Calculated properties

- La2Pd3AuSi4 in P-4m2: r²SCAN ρλ product along the least favorable axis 24.1 ×10⁻¹⁶ Ω m²
- Sc3Mg3PdPt2 in P-62m: PBEsol + SOC EPC constant λ 0.76, relative contribution of the three lowest phonon branches to λ 41 %, T_c 2.6 K, T_c^aniso 2.8 K, T_c^McMillan 3.1 K, Allen–Dynes T_c 3.2 K
- CsCl-type CaPd: r²SCAN bulk elastic modulus 61 GPa
- monoclinic HfO2 in P21/c, Li-Mg pair (Li_{i}–Mg_{Hf}): HSE (remark: some electrons of Li_i(-1) may be the host's own) E_bind (> 0 is attractive) for Fermi level at the conduction band minimum 0.71 eV